Computed values

Task: estimate the DFT (r2SCAN) result for NaAgF3 [P21/c].
Answer: net moment m per formula unit 0.00 μ_B

Q: What does r²SCAN+U give for monoclinic O4 Pb1 V1 [C2/c, no. 15]?
A: The magnetic moment is 0.00 μB per formula unit.

Task: estimate the DFT (r2SCAN) result for tetragonal Cu1 Ga1 Mn2 [I4/mmm, no. 139].
Answer: net magnetic moment 0.00 μB per formula unit

Task: estimate the DFT (LDA) result for monoclinic Fe1 Ni2 Pd1 Pt4 [Pm, no. 6] (remark: another spin order may be lower).
Answer: net moment 5.89 μB/formula unit